{"formula": "CoFe6", "sg": "I4/mmm", "xc": "EAM (force field)", "unit-cell volume (Z = 2) [Å³]": 162.9}